formula  symmetry  case  theory  remark  defect formation enthalpy with the Fermi energy at midgap [eV]
N<sub>8</sub>Si<sub>6</sub>Sr  No. 44  nitrogen vacancy (V<sub>N</sub>), growth environment most conducive to this defect, lattice site 4c (0.21, 0, 0.56)  r²SCAN with HSE06 band edges  further charges may be stable  1.24
tetragonal PbTiO3  P4mm  Ti vacancy, in the growth that favours it most  r²SCAN with HSE06 band edges  -  0.85
Zn2SeS  P3m1  S vacancy, in the growth that favours it most  r²SCAN with HSE06 band edges  -  2.09
Ga7Se10  R32  N on Se's site, site 18f at 0.06 0.86 0.13, in the growth that favours it most  r²SCAN+rVV10 with HSE06 band edges  -  1.45
Cu2In2Te3S  C2  Cr on Cu's site, in the growth that favours it most  r²SCAN+rVV10 with HSE06 band edges  -  1.59
B<sub>2</sub>Ca<sub>3</sub>O<sub>6</sub>  No. 167  chlorine incorporated on the oxygen sublattice (Cl<sub>O</sub>), in the growth regime where the defect forms most readily  r²SCAN with HSE06 band edges  -  2.68
corundum (Al<sub>2</sub>O<sub>3</sub>)  -  yttrium incorporated on the aluminum sublattice (Y<sub>Al</sub>), in the growth regime where the defect forms most readily  r²SCAN with HSE06 band edges  -  2.97
Hg<sub>2</sub>BeTe<sub>3</sub> (mercury beryllium telluride)  No. 36  mercury vacancy (V<sub>Hg</sub>), in the growth regime where the defect forms most readily  r²SCAN+rVV10 with HSE06 band edges  -  0.38
GeP<sub>4</sub>SiZn<sub>2</sub>  No. 82  silicon vacancy (V<sub>Si</sub>), in the growth regime where the defect forms most readily  r²SCAN with HSE06 band edges  -  1.94
chalcopyrite As<sub>2</sub>SiZn  No. 122  zinc vacancy (V<sub>Zn</sub>), in the growth regime where the defect forms most readily  r²SCAN with HSE06 band edges  further charges may be stable  0.91
NaCa2Si3O8(OH)  P-1  Ca vacancy, site 2i at 0.36 0.42 0.15, in the growth that favours it most  r²SCAN with HSE06 band edges  -  1.53
delafossite CuGaO2  R-3m  interstitial Ga, in the growth that favours it most  r²SCAN with HSE06 band edges  further charges may be stable  5.13